First-principles data

a-Al₀.₅Ti₀.₅O₁.₅N₀.₁₇ on 4H-SiC
functional: r2SCAN with hybrid band edges
remark: a learned potential made the glass
valence band lineup (4H-SiC measured from Al₀.₅Ti₀.₅O₁.₅N₀.₁₇): 1.678 eV

ordered Hf₀.₅Zr₀.₅Fe (space group P4/mmm)
functional: r²SCAN
N(EF) including spin-orbit coupling: 0.37 per eV per atom
E_coh (SOC): 5.29 eV/atom

MnNbGe (space group P6̄2m)
functional: r²SCAN
niobium phonon band centre: 169 1/cm
manganese phonon band centre: 207 1/cm
germanium phonon band centre: 206 1/cm

La₂Te₂S (space group Cmc2₁)
functional: r2SCAN with spin–orbit coupling
undoped conductivity σ divided by scattering time τ at 900 K: 0.0012 ×10¹⁸ per Ω m s